Calculated properties

| Crystal | Symmetry | Method | Result |
|---|---|---|---|
| Li2MnBr6 | P-31m | DFT-HSE06 | calculated monolayer band gap 1.44 eV |
| orthorhombic PuOCl<sub>2</sub> | Immm | DFT-HSE06 | calculated monolayer band gap 2.18 eV |
| Te2O3F2 | P-1 | DFT-HSE06 | calculated monolayer band gap 4.85 eV |
| ThNI | P4/nmm | DFT-HSE06 | calculated monolayer band gap 3.84 eV |
| trigonal Sn<sub>2</sub>GeI<sub>6</sub> | P-31m | DFT-HSE06 | calculated monolayer band gap 2.63 eV |
| monoclinic IrI2Cl | C2/m, No. 12 | DFT-HSE06 | calculated monolayer band gap 2.67 eV |
| monoclinic YBiS<sub>3</sub> | P2<sub>1</sub>/m | r2SCAN+rVV10 | calculated monolayer band gap 2.08 eV; calculated E<sub>g</sub>,dir (monolayer) 2.51 eV; calculated E<sub>g</sub> (monolayer, with SOC) 1.65 eV |
| monoclinic C<sub>14</sub>H<sub>8</sub>Cl<sub>4</sub>K<sub>2</sub>O<sub>5</sub> | C2/c | r2SCAN+rVV10 | calculated monolayer band gap 3.92 eV; calculated E<sub>g</sub>,dir (monolayer) 3.98 eV |
| monoclinic C<sub>8</sub>H<sub>8</sub>CdN<sub>4</sub>S<sub>2</sub> | C2/c | DFT-HSE06 | calculated monolayer band gap 4.59 eV |
| hexagonal BN (boron nitride) | P6<sub>3</sub>/mmc | DFT-HSE06 | calculated monolayer band gap 5.65 eV |
| monoclinic ThI2Cl2 | C2/m, No. 12 | DFT-HSE06 | calculated monolayer band gap 3.74 eV |
| monoclinic C7H4AgBrO3 | P2_1/c | r2SCAN+rVV10 | calculated monolayer band gap 3.03 eV |
| PaHS2 | R3m | DFT-HSE06 | calculated monolayer band gap 2.61 eV |
| trigonal SnSe<sub>2</sub> (stannic selenide) | P-3m1 | DFT-HSE06 | calculated monolayer band gap 1.47 eV |